Calculated properties

YbMnO4 (I41/amd) by r2SCAN+U -> optical dielectric constant (real part, 633 nm) 5.8, imaginary part of the relative permittivity at 633 nm 0.71
monoclinic WMg3O6 (P2_1/c, No. 14) by DFT (r2SCAN) (remark: has imaginary modes) -> most imaginary phonon frequency -64 cm^-1, largest phonon frequency in the Brillouin zone 851 cm^-1
hcp iridium (P6_3/mmc, No. 194), +2.4% biaxial strain in the (11-20) plane by MEAM (force field) -> min. optical phonon freq. at Γ (imag. as negative) 133.5 cm^-1
hexagonal Pt3Mg2La3 (P6_3/mcm, No. 193) by DFT (r2SCAN) -> ε″ (interband, 0.5 eV) 67, ε″ (interband, 0.75 eV) 61, ε″ (interband, 1 eV) 52, ε″ (interband, 1.25 eV) 28, ε″ (interband, 1.5 eV) 20, ε″ (interband, 2 eV) 12
monoclinic Ga3CuYb (C2/m, No. 12) by DFT (r2SCAN) -> reflectance dip wavelength 420 nm, minimum reflectance of the dip 50 %
monoclinic AgGeF5 (C2/c, No. 15) by DFT (r2SCAN) -> energy above the convex hull 0.0 meV atom⁻¹, E_coh per atom 3.84 eV/atom, crystal density 4.40 g cm⁻³
orthorhombic Ru5Zr2B4 (Pbam, No. 55) by DFT (r2SCAN) -> Zr 4d projected DOS at the Fermi level (states/eV per Zr atom) 0.39, Ru 4d projected DOS at the Fermi level (states/eV per Ru atom) 0.47, B 2p projected DOS at the Fermi level (states/eV per B atom) 0.15
monoclinic V2NbCsO8 (P2_1/m, No. 11) by r2SCAN shifted to the HSE06 gap -> energy at which direct absorption first reaches 1 per micrometre 4.08 eV, calculated optical absorption onset relative to Eg 0.07 eV, energy at which direct absorption first reaches 10 per micrometre 4.36 eV, coefficient of direct absorption for 589 nm light 0.00 per μm, ideal solar conversion efficiency of a 0.5 micron thick PV cell without phonon-assisted absorption 0.0 %
rhombohedral V7Ta6 (R-3m, No. 166) by PET-OMat-S (machine-learned potential) -> average volume per atom 15.8 Å^3/atom
monoclinic VB2F8 (C2/c, No. 15) by r2SCAN+U -> V atomic magnetic moment μ(V) 2.31 Bohr magnetons
monoclinic Cs2Po5 (C2/m, No. 12), (001) surface plane, 10.6 Å film by hybrid DFT (HSE06) -> calculated Eg (direct) 0.725 eV
monoclinic PbNaF5 (C2/c, No. 15) by DFT (r2SCAN) -> formation energy per atom -2.37 eV/atom